First-principles data

At the r2SCAN with HSE06 band edges level, antisite Sb on the O sublattice in hexagonal BCa3O3Sb in No. 194 (in the growth that favours it most) (remark: further charges may be stable) shows a formation energy with the Fermi level at midgap of 3.74 eV.

According to DFT-PBEsol, CaF2-type Al2Pt (-1% uniaxial strain along [111]) has a near-Fermi-level density of states (DOS, window half-width ≈ 0.2 eV) of 0.391 states/eV per atom, a mean Fermi speed of 9.977 10⁵ m/s, an E(ε) − E(0) of 0.802 meV per atom and an applied uniaxial stress (σ > 0 for tension) of -1.390 GPa.

At the DFT-r2SCAN level, monoclinic IO4PSr2 in No. 14 shows a V_zz(P) of -0.89 ×10²¹ V/m², an EFG asymmetry parameter η at the P site of 0.26, a V_zz(I) of -3.49 ×10²¹ V/m², an EFG asymmetry parameter η at the I site of 0.88, an I quadrupolar coupling magnitude of 58.1 MHz and a max. NQR freq. (I) of 15.7 MHz.

At the DFT-r2SCAN level, monoclinic Cu3Li2O14Se4 in No. 15 shows a single-axis rms displacement u_rms (Li, 298 K) of 0.131 Å, a single-axis rms displacement u_rms (Cu, 298 K) of 0.103 Å, a single-axis rms displacement u_rms (Se, 298 K) of 0.094 Å and a single-axis rms displacement u_rms (O, 298 K) of 0.116 Å.

According to DFT-r2SCAN, Bi2WO6 in C2/m (-4.5% uniaxial strain along [010]) has a unit cell dimension a of 16.56 Å, a lattice parameter b of 3.647 Å, a c lattice constant of 8.430 Å, a calculated density of 9.325 g cm⁻³, a ⟨d_NN⟩ of 2.035 Å and a smallest first-neighbour distance of tungsten of 1.766 Å. When unstrained Bi2WO6 (Pca21) is measured, the density is 9.5 g/cm³.

According to DFT-r2SCAN, ScRh4Zn3 in R-3m has a V_zz(Sc) of -0.09 ×10²¹ V/m², an EFG asymmetry parameter η at the Sc site of 0.00, a Sc quadrupolar coupling magnitude of 0.473 MHz and a max. NQR freq. (Sc) of 0.101 MHz.

According to r2SCAN+rVV10, trigonal ordered Mg0.5Cd0.5Se in No. 156 has a F_vib including zero-point energy at 50 K of 28 meV per atom, a F_vib including zero-point energy at 100 K of 22 meV per atom, a F_vib including zero-point energy at 200 K of -1 meV per atom, a F_vib including zero-point energy at 298 K of -35 meV per atom, a F_vib including zero-point energy at 600 K of -183 meV per atom and a F_vib including zero-point energy at 1000 K of -439 meV per atom.

According to r2SCAN+rVV10 with HSE06 band edges, interstitial H in tetragonal ordered In0.75Al0.25Sb in No. 121 (in the growth that favours it most) has a formation energy E_f of the defect with charge +1 for a Fermi level at the top of the valence band of 1.48 eV and a formation energy E_f of the defect with charge -1 for a Fermi level at the top of the valence band of 2.24 eV.